Calculated properties

ordered Hf₀.₅Zr₀.₅O₂ (P4/nbm) by r²SCAN => E_form -3.73 eV per atom
ScNbAl₄ (F4̄3m) by r²SCAN-L => E_form -0.47 eV per atom